r2SCAN predicts that Ti3CoIr2Al6 (Cmmm) (at 5 GPa) has a frequency of the lowest Γ-point optical mode (negative values denote imaginary frequencies) of 110.9 cm^-1. PET-OMAD-S (machine-learned potential) predicts that Co2NiCu3Sn6 (R-3, No. 148) (at p = 4 GPa) has a frequency of the lowest Γ-point optical mode (negative values denote imaginary frequencies) of 79.37 cm^-1. HSE12 gives Sc2PN (P4/mmm, No. 123) a frequency of the lowest Γ-point optical mode (negative values denote imaginary frequencies) of -211.6 cm^-1. HSE06 gives GdVO4 (P4/nbm, No. 125) (uniaxial strain ∥ [110]: -2%) a frequency of the lowest Γ-point optical mode (negative values denote imaginary frequencies) of 104.4 cm^-1. PBEsol gives Cu2HgSiSeTe3 (Cm, No. 8) (uniaxial strain ∥ [100]: -3.6%, transverse dimensions constant) a frequency of the lowest Γ-point optical mode (negative values denote imaginary frequencies) of 31.79 cm^-1. PBEsol gives InB4P3As2 (R3m, No. 160) (at p = 6 GPa) a frequency of the lowest Γ-point optical mode (negative values denote imaginary frequencies) of 27.56 cm^-1. PET-MAD-S 1.6+D3(BJ) (machine-learned potential) gives HfS2I2 (P-1, No. 2) a frequency of the lowest Γ-point optical mode (negative values denote imaginary frequencies) of 52.02 cm^-1. PBEsol predicts that CaAgMgSi2 (I-4m2) (on the lattice of CaAgZnSi2) has a frequency of the lowest Γ-point optical mode (negative values denote imaginary frequencies) of 122.5 cm^-1. PET-OMAD-S (machine-learned potential) gives HfScZn2 (Fm-3m) a frequency of the lowest Γ-point optical mode (negative values denote imaginary frequencies) of 148.1 cm^-1. MACE-MPA-0 (machine-learned potential) predicts that Rh4Ni (I4/m, No. 87) (at p = 2.5 GPa) has a frequency of the lowest Γ-point optical mode (negative values denote imaginary frequencies) of 134.1 cm^-1. GFN1-xTB (tight binding) gives Be5STe4 (R3m, No. 160) ((10-10) biaxial strain, ε = +2%) a frequency of the lowest Γ-point optical mode (negative values denote imaginary frequencies) of 57.13 cm^-1. PET-OMAD-S (machine-learned potential) gives Hf2NbGe (P4/mmm, No. 123) a frequency of the lowest Γ-point optical mode (negative values denote imaginary frequencies) of 92.82 cm^-1. HSE06 predicts that ZrNbAlC (P6_3mc, No. 186) has a frequency of the lowest Γ-point optical mode (negative values denote imaginary frequencies) of 80.07 cm^-1. PBEsol predicts that Pb2CdS2Se (P-3m1, No. 164) (at p = 3 GPa) has a frequency of the lowest Γ-point optical mode (negative values denote imaginary frequencies) of 55.97 cm^-1, a lattice thermal conductivity (κxx + κyy + κzz)/3 at 300 K of 1.556 W/m-K, an in-plane (⊥ c) lattice thermal conductivity at 300 K of 1.430 W/m-K, a κL,c(300 K) of 1.808 W/m-K and an average κL at 300 K (isotopically pure) of 1.559 W/m-K. PBEsol predicts that LiKPdH2 (I4mm, No. 107) has a frequency of the lowest Γ-point optical mode (negative values denote imaginary frequencies) of -76.38 cm^-1. PBEsol gives Ti2Pt2SnSi (R3m, No. 160) a frequency of the lowest Γ-point optical mode (negative values denote imaginary frequencies) of 85.68 cm^-1.